formula & symmetry & method & calculated E$_{gap}$ [eV] \\
\hline
Rb$_{4}$CdCl$_{6}$ & R-3c & HSE06 hybrid DFT & 5.45 \\